Computed values

NbVRh (Imma) by r2SCAN -> average Bader volume of Nb 15.5 Å³, average Bader volume of V 11.3 Å³, average Bader volume of Rh 18.6 Å³
CuMg5O6 (C2), temperature: 300 by HSE06 -> 4-phonon scattering normalised by total scattering for heat-transporting modes at 300 K (phonon Boltzmann equation, HSE06 hybrid DFT) 8.2 %, thermal-conductivity-weighted median phonon mean free path at 300 K from HSE06 BTE calculations 12.9 nm
ZnMo2O7 (#4), missing O atom, 2a position with (x, y, z) = (0.25, 0.79, 0.41) by r²SCAN with HSE06 band edges (remark: From another starting structure this defect rearranged the whole cell, so a lower form exists, its energies are upper limits, and its levels may be wrong) -> full width at half maximum of the emission band at 300 K for hole capture at charge +1 0.74 eV
ZnCdGa4O8 (F-43m) by r2SCAN -> cell volume per atom 11.0 Å³ per atom
AgZn6Ga8 (R-3) by r2SCAN -> bare Drude plasma energy 6.38 eV, minimum Drude plasma frequency over polarization directions 6.32 eV, first (lowest) plasmon energy 13.30 eV, −ε_1/ε_2 at 633 nm 0.98, fraction of incident sunlight absorbed by an opaque specimen 18 %, visible transmittance T_vis at a film thickness of 10 nm 9 %
TlSbF4 (#5) by r2SCAN -> lowest q = 0 optical phonon frequency ν_opt (minus sign if imaginary) 43.43 cm⁻¹, mean clamped-ion dielectric constant 2.827, direction-averaged n(0) 1.681
BAlPSb (#115) by r2SCAN -> near-Fermi-level density of states (DOS, window half-width ≈ 0.2 eV) 0.113 states/eV per atom, VRH shear modulus G 45.87 GPa, E_Hill 117.5 GPa, elastic stiffness constant C11 144.4 GPa, elastic stiffness constant C12 52.64 GPa, elastic stiffness constant C13 60.54 GPa
GdH3 (#165), 155Gd Mössbauer parameters by r2SCAN -> δ(Gd) relative to the SmPd3 source 0.52 mm/s, gadolinium nuclear quadrupole coupling e²Qq 3.11 mm/s, V_zz at the Gd nucleus 7.07 ×10²¹ V/m², Gd quadrupolar asymmetry parameter η_Q 0.08
LuHCl (#166), neutral missing H atom, under hydrogen-rich conditions by r²SCAN+rVV10 -> unrelaxed formation energy E_f 0.82 eV
K2Ac2Ti3O10 (#139) by HSE06 -> calculated VBM–CBM gap 3.53 eV
MgRuCuGa (#216) by r2SCAN -> color coordinate L* 75, CIELAB a* (+ red, − green) 2, b* 7, chroma in the CIE L*a*b* colour space 8
Rb4Nb4Mo3O14 (#174) by r2SCAN -> ΔH_f -2.42 eV/atom
YIrF6 (#148) by r2SCAN -> elastic stiffness C15 -0.9 GPa
NaBiSn2O6 (R3) by SevenNet-0 (machine-learned potential) -> compression modulus 117 GPa
CuCmOTe (P4/nmm) by r2SCAN -> energy separation to the next valence band of the same spin 0.00 eV
FeRh3Ga4 (#123) by r2SCAN (remark: metallic, and in good metals electrons carry most of the heat) -> ratio of bulk to shear moduli (K/G) 2.33, longitudinal wave speed c_L 5.28 km s⁻¹, transverse elastic wave velocity v_t 2.76 km s⁻¹, Debye sound velocity v_D 3.09 km s⁻¹, characteristic Debye temperature Θ 387 K, minimum lattice thermal conductivity κ_min 1.1 W/(m·K)